First-principles data

orthorhombic Ca7Tl3N2 in No. 65 was studied in r²SCAN, where its permittivity at 633 nm (ε1) equals 4.3 and its permittivity at 633 nm (ε2) equals 13.
Ti2Co2Ga in Immm was studied in r²SCAN, where its mean Bader basin volume (Ti) equals 10.3 Å³, its mean Bader basin volume (Co) equals 15.8 Å³ and its mean Bader basin volume (Ga) equals 15.2 Å³.
Within r²SCAN+rVV10, Ac4AuS7 in C2/m is found to have a formation energy of -2.1 eV per atom.
Within HSE, orthorhombic BaMnGeS4 in No. 43 is found to have a calculated band gap of 3.2 eV.
tetragonal Cd2OSe (110) in No. 122 was studied in r²SCAN, where its surface energy equals 0.5 J/m².
orthorhombic TiW (010) in No. 59 (terminated by TiW over TiW) was studied in r²SCAN, where its work function equals 4.6 eV.
monoclinic Ca2CoZrO6 in No. 14 was studied in r²SCAN+U shifted to the HSE06 gap, where its refractive index at long wavelengths equals 2.36, its electronic permittivity equals 5.59, its refractive index at 589 nm equals 2.56, its birefringence at long wavelengths equals 0.020, its birefringence at 589 nm equals 0.030 and its Abbe number equals 7.0.
Within r²SCAN+rVV10, a film of CrBr3(0001) on tetragonal ZrO2(101) is found to have a work of separation of 0.35 J/m², a shortest distance across of 3.32 Å and an interface dipole of -0.43 eV.